Crystal, Functional, High-frequency dielectric constant ε∞
phenakite (beryllium orthosilicate), DFT (r2SCAN), 2.74